Q: What does r2SCAN meta-GGA give for GeIn7IrO8 in F-43m?
A: The shear modulus is 52.4 GPa, the Young's modulus is 139 GPa, the Poisson ratio is 0.33, the density is 7.57 g/cm³, the hydrostatic bulk modulus is 134 GPa and the universal anisotropy index is 0.64.

Task: estimate the r²SCAN+U result for Mn6O11F in C2.
Answer: shear modulus 109 GPa, Young's modulus 279 GPa, Poisson ratio 0.29, density 5.08 g/cm³, hydrostatic bulk modulus 214 GPa and universal anisotropy index 1.8

Q: What does r2SCAN meta-GGA give for Li7TaO6 in R3?
A: The shear modulus is 64 GPa and the Young's modulus is 160 GPa.

Task: estimate the r2SCAN meta-GGA result for HfB2O5 in P1.
Answer: shear modulus 107 GPa and Young's modulus 268 GPa

Task: estimate the r²SCAN+rVV10 result for GeS2Sr2Te2 in P21/m.
Answer: shear modulus 20.1 GPa, Young's modulus 50.9 GPa, Poisson ratio 0.26, density 4.69 g/cm³, hydrostatic bulk modulus 35.9 GPa and universal anisotropy index 0.48

Task: estimate the r²SCAN+rVV10 result for AgSb3Sn2 in Cc.
Answer: shear modulus 18 GPa and Young's modulus 48 GPa

Q: What does r2SCAN meta-GGA give for Ga3GeLa4 in Pmm2?
A: The shear modulus is 31.4 GPa, the Young's modulus is 78.6 GPa, the Poisson ratio is 0.25, the density is 6.24 g/cm³, the hydrostatic bulk modulus is 52.9 GPa and the universal anisotropy index is 0.44.

Task: estimate the r2SCAN meta-GGA result for Al3LaPt2 in P6/mmm.
Answer: shear modulus 59.1 GPa, Young's modulus 154 GPa, Poisson ratio 0.30, density 9.09 g/cm³, hydrostatic bulk modulus 128 GPa and universal anisotropy index 0.06